| Compound | Symmetry | Case | Theory | Theoretical band-gap energy [eV] | lab value |
|---|---|---|---|---|---|
| lead cadmium tin telluride PbCd2SnTe4 | #47 | - | HSE06 | 0.00 | - |
| AgBiO3 (silver bismuthate) | #65 | - | HSE06 | 0.00 | AgBiO3 (R-3): optical gap = 0.87 eV (diffuse reflectance) |
| Ir2CoZn | C2/m | spins parallel | r2SCAN | 0.00 | - |
| CuAuAl4 intermetallic | #123 | - | r2SCAN | 0.00 | - |